First-principles data

Crystal	Space group	Case	Functional	Remark	Result	measured
CuFeSe4	P2/m	-	r²SCAN	-	energy above hull 53 meV/atom; cohesive energy 3.32 eV/atom; states at Fermi level 0.34 per eV per atom; unenhanced Sommerfeld coefficient 4.86 mJ/(mol K²); density 6.17 g/cm³	-
YMgPd5P2	P4/mmm	-	r²SCAN	-	energy above hull 0.0 meV/atom; cohesive energy 4.58 eV/atom; states at Fermi level 0.19 per eV per atom; unenhanced Sommerfeld coefficient 4.14 mJ/(mol K²); density 8.27 g/cm³	-
Ni3Rh2Se8	C2/m	-	r²SCAN	-	energy above hull 87 meV/atom; cohesive energy 3.82 eV/atom; states at Fermi level 0.39 per eV per atom; unenhanced Sommerfeld coefficient 11.8 mJ/(mol K²); density 7.00 g/cm³	-
copper germanium selenide (Cu2GeSe3)	Cc	-	r²SCAN	-	isochoric heat capacity (50 K) 52.8 J/(mol K); isochoric heat capacity (100 K) 102.0 J/(mol K); isochoric heat capacity (200 K) 134.4 J/(mol K); isochoric heat capacity (298 K) 142.2 J/(mol K); isochoric heat capacity (600 K) 147.6 J/(mol K); isochoric heat capacity (1000 K) 148.8 J/(mol K)	Cu2GeSe3 (tetragonal): heat capacity = 148 J/(mol K) (300 K)
Zr3Co2Ga3	P-62m	strained +4.5% in shear between [1-100] and [0001]	PBEsol+DMFT	-	electronic heat capacity coefficient γ 12.784 mJ/(mol K²)	-
Ra2Eu(BO3)2	C2/m	-	r²SCAN	-	energy above hull 0.0 meV/atom; cohesive energy 6.11 eV/atom; states at Fermi level 0.04 per eV per atom; unenhanced Sommerfeld coefficient 1.1 mJ/(mol K²); density 7.08 g/cm³; formation energy with spin-orbit coupling -2.969 eV/atom	-
MgZr2Ga2	P4/mbm	-	r²SCAN	-	energy above hull 8 meV/atom; cohesive energy 4.33 eV/atom; states at Fermi level 0.32 per eV per atom; unenhanced Sommerfeld coefficient 3.75 mJ/(mol K²); density 5.96 g/cm³	-
Am3AsSe2	Immm	-	r²SCAN+rVV10	-	energy above hull 0.0 meV/atom; cohesive energy 4.62 eV/atom; states at Fermi level 0.64 per eV per atom; unenhanced Sommerfeld coefficient 9.06 mJ/(mol K²); density 10 g/cm³; formation energy with spin-orbit coupling -1.888 eV/atom	-
CoNi5Cu10	Cmmm	-	PBEsol+DMFT	-	electronic heat capacity coefficient γ 97.57 mJ/(mol K²)	-
ScPdSn4	I4/mcm	-	r²SCAN	-	energy above hull 102 meV/atom; cohesive energy 3.87 eV/atom; states at Fermi level 0.39 per eV per atom; unenhanced Sommerfeld coefficient 5.58 mJ/(mol K²); density 7.43 g/cm³; formation energy with spin-orbit coupling -0.335 eV/atom	-
ScAgTe2	P-42_1m	-	r²SCAN	-	lowest optical phonon at the zone centre (negative if imaginary) 41.14 cm⁻¹; mean linear thermal expansion coefficient at 300 K 15.15 10⁻⁶/K; thermal expansion coefficient across the c axis at 300 K 29.69 10⁻⁶/K; thermal expansion coefficient along the c axis at 300 K -13.92 10⁻⁶/K; mean Grüneisen parameter at 300 K 1.555; heat capacity at constant pressure at 300 K 99.04 J/(mol K)	-
RuGeSi	P4/nmm	(001) surface, 10.7-Å-thick slab	PBEsol+DMFT	-	electronic heat capacity coefficient γ 2.163 mJ/(mol K²)	-
Rh2CuAl3	Cmmm	-	r²SCAN	-	energy above hull 52 meV/atom; cohesive energy 5.10 eV/atom; states at Fermi level 0.39 per eV per atom; unenhanced Sommerfeld coefficient 5.46 mJ/(mol K²); density 7.36 g/cm³	-
SrPt2AlSn	P4/nmm	-	r²SCAN	-	energy above hull 77 meV/atom; cohesive energy 4.93 eV/atom; states at Fermi level 0.57 per eV per atom; unenhanced Sommerfeld coefficient 6.75 mJ/(mol K²); density 9.65 g/cm³; formation energy with spin-orbit coupling -0.903 eV/atom	-
CaMgCo4	F-43m	uniaxial [001] strain of -0.75%	PBEsol+DMFT	-	electronic heat capacity coefficient γ 123.36 mJ/(mol K²)	-
B11 TiAu	-	uniaxial [001] strain of -1.6%	PBEsol+DMFT	-	electronic heat capacity coefficient γ 2.948 mJ/(mol K²)	-
Pd9Ag2Sn	P4/mmm	-	r²SCAN	-	energy above hull 25 meV/atom; cohesive energy 4.01 eV/atom; states at Fermi level 0.85 per eV per atom; unenhanced Sommerfeld coefficient 24.0 mJ/(mol K²); density 11.45 g/cm³; formation energy with spin-orbit coupling -0.180 eV/atom	-
IrAuZn2	Cmmm	-	r²SCAN	-	energy above hull 3 meV/atom; cohesive energy 3.62 eV/atom; states at Fermi level 0.21 per eV per atom; unenhanced Sommerfeld coefficient 2.00 mJ/(mol K²); density 14.94 g/cm³; formation energy with spin-orbit coupling -0.239 eV/atom	-
Y5Ru4Ga	P4/mmm	-	r²SCAN	-	energy above hull 38 meV/atom; cohesive energy 5.25 eV/atom; states at Fermi level 0.57 per eV per atom; unenhanced Sommerfeld coefficient 13.3 mJ/(mol K²); density 7.54 g/cm³	-
CaAgSn	Imm2	-	r²SCAN	-	energy above hull 0.0 meV/atom; cohesive energy 3.30 eV/atom; states at Fermi level 0.25 per eV per atom; unenhanced Sommerfeld coefficient 1.77 mJ/(mol K²); density 5.99 g/cm³; formation energy with spin-orbit coupling -0.567 eV/atom	-
Co5RhAl6	Cmmm	-	r²SCAN	-	energy above hull 13 meV/atom; cohesive energy 4.85 eV/atom; states at Fermi level 0.19 per eV per atom; unenhanced Sommerfeld coefficient 5.3 mJ/(mol K²); density 6.59 g/cm³	-
TiCr2B2	I4/mmm	-	r²SCAN	-	energy above hull 211 meV/atom; cohesive energy 5.27 eV/atom; states at Fermi level 0.36 per eV per atom; unenhanced Sommerfeld coefficient 4.25 mJ/(mol K²); density 5.81 g/cm³	-
RuO(NO3)2	P4bm	-	PET-OMat, harmonic, on a structure that the potential relaxed and DFT didn't	-	ratio of the lowest phonon gap's upper edge to its lower (1 if there is no gap) by a learned potential 1.5; zero-point energy by a learned potential 101.9 meV per atom; vibrational entropy at 298 K by a learned potential 164 J/(mol K)	-
stannite-type Cu2ZnGeTe4	-	-	r²SCAN+rVV10	-	isochoric heat capacity (50 K) 81.6 J/(mol K); isochoric heat capacity (100 K) 145.6 J/(mol K); isochoric heat capacity (200 K) 183.2 J/(mol K); isochoric heat capacity (298 K) 192.0 J/(mol K); isochoric heat capacity (600 K) 197.6 J/(mol K); isochoric heat capacity (1000 K) 199.2 J/(mol K)	-
Mg4Pt	Pbam	-	r²SCAN	-	energy above hull 93 meV/atom; cohesive energy 2.91 eV/atom; states at Fermi level 0.38 per eV per atom; unenhanced Sommerfeld coefficient 4.45 mJ/(mol K²); density 4.70 g/cm³; formation energy with spin-orbit coupling -0.389 eV/atom	-
Ti2Ge	P-62m	-	r²SCAN+DMFT at 600 K with a fixed double counting	-	magnetic ions' share of the states at the poorer edge of the gap by DMFT, taken as 0 if there is no gap or a wide band sets it 0.00 %; electronic heat capacity coefficient by DMFT 4.47 mJ/(mol K²)	-
CaCu5Al7	Imm2	-	r²SCAN	-	energy above hull 0.0 meV/atom; cohesive energy 3.90 eV/atom; states at Fermi level 0.24 per eV per atom; unenhanced Sommerfeld coefficient 7.3 mJ/(mol K²); density 4.74 g/cm³	-
LuPt2Si2	P4/nmm	-	r²SCAN	-	vibrational entropy (50 K) 26.0 J/(mol K); vibrational entropy (100 K) 67.5 J/(mol K); vibrational entropy (200 K) 130.0 J/(mol K); vibrational entropy (298 K) 174.0 J/(mol K); vibrational entropy (600 K) 257.0 J/(mol K); vibrational entropy (1000 K) 320.0 J/(mol K)	-
half-Heusler TaFeSb	F-43m	-	r²SCAN	-	vibrational entropy (50 K) 6.3 J/(mol K); vibrational entropy (100 K) 25.5 J/(mol K); vibrational entropy (200 K) 62.4 J/(mol K); vibrational entropy (298 K) 88.8 J/(mol K); vibrational entropy (600 K) 138.9 J/(mol K); vibrational entropy (1000 K) 176.7 J/(mol K)	-
Ti6Rh7Al16	Fm-3m	-	r²SCAN	-	energy above hull 19 meV/atom; cohesive energy 5.07 eV/atom; states at Fermi level 0.54 per eV per atom; unenhanced Sommerfeld coefficient 37.1 mJ/(mol K²); density 5.47 g/cm³	-
Np2Mo3Si4	P2_1/c	-	r²SCAN	-	energy above hull 0.0 meV/atom; cohesive energy 5.48 eV/atom; states at Fermi level 0.55 per eV per atom; unenhanced Sommerfeld coefficient 11.70 mJ/(mol K²); density 9.49 g/cm³; formation energy with spin-orbit coupling -0.552 eV/atom	-
Ta2O5-Bi2O3-GeO2 glass (molar ratio 47.6:42.9:9.5)	-	-	r²SCAN+rVV10	a learned potential made the glass	vibrational entropy at 300 K 2.90 k_B per atom; zero-point energy 63.0 meV/atom	-